Simulation summary

r²SCAN predicts that orthorhombic Ga1 Ho1 Ni1 (Pnma, no. 62) (remark: metallic, and in good metals electrons carry most of the heat) has a B/G of 3.50, a speed of longitudinal sound waves of 3.89 km s⁻¹, a transverse acoustic velocity of 1.77 km s⁻¹, a mean sound speed of 2.00 km s⁻¹, a Debye temperature of 229 K and a minimum lattice contribution to the thermal conductivity of 0.62 W/(m·K).
r2SCAN+rVV10 predicts that orthorhombic C3 N1 (Cmmm, no. 65) has a 2p-projected electron count per C site in the occupied bands of 2.5, a mean energy of the filled carbon 2p states measured from the Fermi level of -6.21 eV, a 2p-projected electron count per N site in the occupied bands of 3.0 and a mean energy of the filled nitrogen 2p states measured from the Fermi level of -7.46 eV.
r2SCAN with HSE06 band edges predicts that K on Mg's site in perovskite KMgF3 (Pm-3m) (in the growth that favours it most) (remark: further charges may be stable) has a formation energy at the VBM for charge state -1 of 5.53 eV.
PBEsol+DMFT predicts that Cr3Co4Ge2 (P-3m1) has a maximum long-time d-shell magnetic moment in the paramagnetic phase of 2.773 Bohr magnetons and a highest instantaneous on-site magnetic moment of the d electrons of 3.169 Bohr magnetons.
revTPSS predicts that a neutral N vacancy defect (site 4 of 6) in trigonal Al2 Ga3 In1 N6 (P3m1, no. 156) (supercell size: 36 atoms) (remark: doubtful) has a cell spin magnetic moment of 0.007 Bohr magnetons and a highest spin moment of any atom of 0.001 Bohr magnetons.
r2SCAN + spin-orbit coupling predicts that free holes in orthorhombic Cu1 Se1 Sr1 Te2 Y1 (Cmcm, no. 63) (remark: The undoped crystal's own electrons and holes change the coefficient by 10 μV/K or more up to 10¹⁸ per cm³ at 900 K, and the second set's often at heavier doping and lower temperature too. Those values hang on the gap, and on giving electrons and holes the same relaxation time. r2SCAN usually makes a gap too narrow. HSE06 gives these bands a gap of 1.10 eV) has a maximum power factor per unit relaxation time (PF/τ) at 300 K of 4.7 ×10¹⁰ W/(m K² s), a maximum power factor per unit relaxation time (PF/τ) at 600 K of 13 ×10¹⁰ W/(m K² s) and a maximum power factor per unit relaxation time (PF/τ) at 900 K of 23 ×10¹⁰ W/(m K² s).
HSE06 predicts that rhombohedral Al1 Cu2 Pd4 Y1 (R3̄m, no. 166) has a calculated band gap E_g of 0.00 eV.
r2SCAN with HSE06 band edges predicts that interstitial Ga in chalcopyrite CuGaS2 (I-42d) has a transition level (+/-) above E_v of 1.66 eV and a transition level (+/-) below E_c of 0.49 eV.
r2SCAN+rVV10 predicts that monoclinic Cl2 Cu2 I1 Tl1 (P2₁/m, no. 11) has an atomic volume of 24.5 Å³ per atom.
r²SCAN predicts that tetragonal As10 Ba5 Fe8 Ru2 (I4/m, no. 87) (spin polarisation off) has a density ρ of 6.95 g/cm3, an atomization energy per atom of 4.05 eV atom⁻¹ and a density of states at the Fermi energy of 0.546 per eV per atom.
HSE06 gives hexagonal Au3 Ni2 Ti3 (P6̄2m, no. 189) a calculated band gap E_g of 0.00 eV.
PET-OMAD-S (machine-learned potential) gives the (001) orthorhombic Ge1 Si3 surface (Pmmn, no. 59) (H-terminated 16.4 Å slab) (remark: doubtful: the cell's symmetry or starting geometry may have kept it from a lower structure) an E_surf with the bulk solid and H₂ molecules as reference states of 0.497 J/m^2.
r²SCAN gives the (111̄) monoclinic Ga3 N4 Sc1 surface (Cm, no. 8) (terminated by ScGaN₂ over Ga₂N₂, from the bulk band edges) a surface EA of 1.67 eV.
r2SCAN+rVV10 gives monoclinic As1 Rh2 Te3 Y6 (C2/m, no. 12) a density of states at the Fermi energy of 0.56 per eV per atom.
WC predicts that tetragonal Bi1 Ga2 P1 (I4̄2d, no. 122) (remark: doubtful: the k-points may have missed a band edge, or a crossing of bands) has a calculated highest occupied to lowest unoccupied eigenvalue gap of 0.155 eV.
HSE06 predicts that a Mg-for-Ga substitution in hexagonal gallium(III) sulfide (P6₁, no. 169) (6a site at (0.01, 0.33, 0)) (remark: further charges may be stable) has a transition level (+/-) above E_v of 0.67 eV and a transition level (+/-) below E_c of 2.25 eV.
r²SCAN gives tetragonal Ni2 Sb1 Y5 (I4/mcm, no. 140) an elastic modulus c11 of 95.1 GPa, an elastic modulus c12 of 55.0 GPa, an elastic modulus c13 of 56.2 GPa, an elastic modulus c33 of 81.4 GPa, an elastic modulus c44 of 35.6 GPa and an elastic modulus c66 of 24.2 GPa.
r2SCAN+U gives CsV4Se8O24Cl (I4) an energy above the ground-state hull of 0.0 meV atom⁻¹ and a density ρ of 3.89 g/cm3.
HSE06 gives MgCdMnF6 (P-31c) a calculated smallest direct gap of 4.38 eV.
r2SCAN+rVV10 gives cubic As1 La4 S3 (Pm3̄m, no. 221) an optical absorption per unit volume of a small spherical particle in water between 400 and 700 nm of 18 μm²/μm³ and an optical absorption per unit volume of a small spherical particle in water between 700 and 1350 nm of 29 μm²/μm³.
r²SCAN gives tetragonal Ca1 Sb1 Sr1 (I4/mmm, no. 139) a fixed-lattice dE_VBM/dT at 300 K of 0.18 meV/K, a ZPR_v at fixed lattice constants of 31 meV and a valence band edge shift at 300 K (fixed lattice) of 70 meV.
r²SCAN predicts that rhombohedral Co1 Pt1 Si4 (R3̄m, no. 166) has an optical absorption per unit volume of a small spherical particle in water between 400 and 700 nm of 14 μm²/μm³ and an optical absorption per unit volume of a small spherical particle in water between 700 and 1350 nm of 10 μm²/μm³.
r²SCAN predicts that Cu6Au5Ge (Immm) has a 4p-projected electron count per Ge site in the occupied bands of 3.3 and a mean energy of the filled germanium 4p states measured from the Fermi level of -4.23 eV.
r²SCAN gives LaRuGe2 (Pnma) a L* value of 74, an a* of 2, a colour coordinate b* of 3 and a colour coordinate C* (CIELAB) of 4.
r²SCAN gives Ti4Cu2O (Fd-3m) a density ρ of 6.02 g/cm3, an energy relative to competing phases of -37 meV atom⁻¹, an atomization energy per atom of 5.17 eV atom⁻¹ and a density of states at the Fermi energy of 0.57 per eV per atom.
r2SCAN+rVV10 predicts that non-crystalline 93ZrO₂–7HfO₂ (mol%) (remark: a learned potential made the glass; this method failed its lab check; its conductivities tend to be low) has an Allen-Feldman thermal conductivity at 100 K of 0.488 W/(m·K), an Allen-Feldman thermal conductivity at 150 K of 0.704 W/(m·K), an Allen-Feldman thermal conductivity at 200 K of 0.859 W/(m·K), an Allen-Feldman thermal conductivity at 250 K of 0.967 W/(m·K), an Allen-Feldman thermal conductivity at 400 K of 1.13 W/(m·K) and an Allen-Feldman thermal conductivity at 500 K of 1.18 W/(m·K).
r²SCAN predicts that tetragonal Au3 Cu1 (I4/mmm, no. 139) has an average interband contribution to Im(ε) in the 800–2500 nm range of 19.
r2SCAN+rVV10 predicts that monolayer PtS2 on PtTe2 has an unrelaxed separation energy per unit area of 0.270 J/m^2, a sheet-to-surface distance of 3.35 Å, a contact work function of 4.39 eV and a vacuum-level shift ΔE_vac upon sheet adsorption of 0.442 eV.
r²SCAN predicts that BaPdZn2Ga (Imm2) has an unscreened Drude ħω_p of 4.86 eV, a minimum principal-axis bare plasma energy ħω_p,min of 4.13 eV, an energy of the lowest-lying plasmon of 10.64 eV, a plasmonic figure of merit −ε′/ε″ at 633 nm of 0.75, an opaque-surface solar absorptance α_sol of 35 % and a T_lum (film thickness 10 nm) of 35 %.
r²SCAN gives cubic Al4 Nb1 Sc1 (F4̄3m, no. 216) an optical absorption per unit volume of a small spherical particle in water between 400 and 700 nm of 10 μm²/μm³ and an optical absorption per unit volume of a small spherical particle in water between 700 and 1350 nm of 2.8 μm²/μm³.
r2SCAN+D3(BJ) predicts that a 2D sheet of trigonal zirconium monochloride (P3̄m1, no. 164) (3-layer slab) has a cleavage energy of 0.34 J/m^2.
r²SCAN predicts that rhombohedral Co2 Mn1 Ni1 Te6 (R3, no. 146) has an average Bader volume of Ni of 12.6 Å3, an average Bader volume of Co of 12.6 Å3, an average Bader volume of Mn of 12.5 Å3 and an average Bader volume of Te of 28.8 Å3.